DFT results

Compound, Space group, Case, Method, Remark, Result
Ca3Sn2O7, "Cmc21, No. 36", -, DFT-r2SCAN, -, "largest squared electromechanical coupling factor for thickness-shear vibration 0.9 %; maximum clamped-film piezoelectric constant e31,f 0.43 C/m²; largest energy harvesting figure of merit e31,f²/ε 1.5 GPa"
Sr2Rh2ZnIn, "Ibam, No. 72", -, DFT-r2SCAN, -, 4d-projected local density of states at the Fermi level per eV per strontium atom 0.30; 4d-projected local density of states at the Fermi level per eV per rhodium atom 0.32; 3d-projected local density of states at the Fermi level per eV per zinc atom 0.008; 5s-projected local density of states at the Fermi level per eV per indium atom 0.070; 5p-projected local density of states at the Fermi level per eV per indium atom 0.32
amorphous Hf2Si2O5N2, -, "interstitial Cu, mean over sites", DFT-HSE06, this method failed its lab check in oxides; a learned potential made the glass, effective Hubbard U in charge state +1 2.37 eV; effective Hubbard U in charge state 0 -0.19 eV
La10Se19, "P42/n, No. 86", "Br substitutional on Se, Wyckoff position 2a at (0.25, 0.25, 0.25), chemical potentials most favourable to the defect", r²SCAN+rVV10 with HSE06 band edges, -, "formation energy (charge +1, Fermi level at VBM) -0.38 eV; formation energy (charge 0, Fermi level at VBM) 0.66 eV"